Compound; Symmetry; Theory; Result
NiAgIn2; P2_1/m, monoclinic; HSE06; conventional cell volume (8 atoms) 146.6 Å³
Mn4Nb2O9; P-3c1; r2SCAN+U; "conventional cell volume (Z = 2) 351.0 Å³; volume per atom 11.70 Å³"
chromium(II,III) fluoride (Cr2F5); C2/c, monoclinic; r²SCAN; conventional cell volume (Z = 4) 333.8 Å³
La2ZnO4; I4/mmm, tetragonal; BEEF-vdW; "conventional cell volume 211.7 Å³; number of formula units Z 2"
Lu7BiMo4O24; P2, monoclinic; r2SCAN+U; "conventional cell volume 434.9 Å³; number of formula units Z 1"
AgMnF4; P21/c; r2SCAN+rVV10; conventional cell volume (Z = 2) 154.7 Å³
2H-barium nickelate; P6_3/mmc, hexagonal; r2SCAN+rVV10; "conventional cell volume 130.0 Å³; number of formula units Z 2"
EuYIr2As4; Immm, orthorhombic; PBE+U; conventional cell volume (32 atoms) 639.7 Å³
C4H4N8; P2_1/c, monoclinic; r2SCAN+D3(BJ); "conventional cell volume 324.8 Å³; number of atoms in the cell 32; volume per atom 10.15 Å³"
Rb2KCdF5; P4/mmm, tetragonal; r²SCAN; "conventional cell volume 179.9 Å³; number of atoms in the cell 9; volume per atom 19.99 Å³"
C12H11N5O2S; P-1, triclinic; r2SCAN+rVV10; conventional cell volume (Z = 2) 629.3 Å³
silver antimonate (AgSbO3); Pn-3, cubic; r²SCAN; "conventional cell volume (Z = 12) 834.0 Å³; volume per atom 13.90 Å³"
NiPdAuZn; Pmmm, orthorhombic; PBEsol; "conventional cell volume (4 atoms) 54.97 Å³; volume per atom 13.74 Å³"
AgGaS2; Ama2; PET-OMat-S (machine-learned potential); conventional cell volume (Z = 8) 717.8 Å³
PNO2F6; C2/m; r2SCAN+D3(BJ); "conventional cell volume 233.3 Å³; number of formula units Z 2"
TmAu2; I4/mmm, tetragonal; r2SCAN+rVV10; "conventional cell volume 117.9 Å³; number of atoms in the cell 6"